Computed values

Calculations on Pd₅Hg (#65) with r²SCAN+SOC yield a unit cell volume (12 atoms) of 188.0 Å³ and a volume per atom of 15.67 Å³.
With PBEsol, we obtain for Co₂PtNi₃ (#166) a unit cell volume (hexagonal axes) of 406.4 Å³, a number of formula units Z of 6 and a volume per atom of 11.29 Å³.
Calculations on NiSiF₆ (#123) with rev-vdW-DF2 yield a unit cell volume (Z = 1) of 117.5 Å³ and a volume per atom of 14.69 Å³.
With AM05, we obtain for Sc₃GaO (#47) a unit cell volume (Z = 1) of 82.18 Å³ and a volume per atom of 16.44 Å³.
With LDA, we obtain for Ca₃GeO₅ (#215) a unit cell volume (9 atoms) of 124.1 Å³.
With PBE, we obtain for cubic GaAs a unit cell volume of 189.9 Å³ and a number of atoms in the cell of 8.
Calculations on In₃SnGeSbAs₂ (#160) with r2SCAN yield a unit cell volume (hexagonal axes, Z = 3) of 725.8 Å³ and a volume per atom of 30.24 Å³.
Calculations on Al4GaNP4 (Imm2) with PBEsol yield a unit cell volume of 362.8 Å³ and a number of formula units Z of 2.
With r2SCAN, we obtain for W₂Mo₅ (#139) a unit cell volume (14 atoms) of 220.1 Å³.
With r2SCAN, we obtain for ErBiO₃ (#73) a unit cell volume of 1258 Å³ and a number of formula units Z of 16.
Calculations on GaAl₂Sb₂As (#119) with PET-OMAD-S (machine-learned potential) yield a unit cell volume of 320.9 Å³, a number of atoms in the cell of 12 and a volume per atom of 26.74 Å³.
Calculations on orthorhombic CaCl₂ (#58) with PET-OMat-S+D3(BJ) (machine-learned potential) yield a unit cell volume (6 atoms) of 168.0 Å³.
With r2SCAN, we obtain for LaScMg₆ (#123) a unit cell volume of 196.3 Å³, a number of atoms in the cell of 8 and a volume per atom of 24.54 Å³.
With MACE-MPA-0 (machine-learned potential), we obtain for SnTiSiO₆ (#1) a unit cell volume (Z = 1) of 151.4 Å³.
Calculations on LaMgIO₆ (#163) with PBE yield a unit cell volume (18 atoms) of 250.7 Å³.
With vdW-DF3-opt2, we obtain for AgCd₂GaS₄ (#121) a unit cell volume (16 atoms) of 373.2 Å³.
With r²SCAN+D3(BJ)-ATM, we obtain for kesterite Ag₂ZnSiS₄ a unit cell volume (Z = 2) of 328.1 Å³ and a volume per atom of 20.50 Å³.
Calculations on Sr₃NiAs₂S₂ (#63) with r2SCAN yield a unit cell volume (32 atoms) of 948.2 Å³.
With r²SCAN+rVV10, we obtain for Nb₂SSe₃ (#156) a unit cell volume of 131.9 Å³, a number of formula units Z of 1 and a volume per atom of 21.98 Å³.
With SevenNet-0 (machine-learned potential), we obtain for PbFCl-type GdOCl a unit cell volume (6 atoms) of 109.2 Å³.
Calculations on Sr₂CuO₂Cl₂ (#139) with r²SCAN+rVV10 yield a unit cell volume of 243.4 Å³ and a number of atoms in the cell of 14.
Calculations on Al₂In₂P₂AsSb (#25) with LDA yield a unit cell volume (8 atoms) of 198.8 Å³ and a volume per atom of 24.85 Å³.
With HSE06, we obtain for BaS₃O₉ (#13) a unit cell volume of 519.2 Å³, a number of formula units Z of 2 and a volume per atom of 19.97 Å³.
With PBE+D3(BJ), we obtain for CdSiNSb (#156) a unit cell volume (4 atoms) of 83.42 Å³.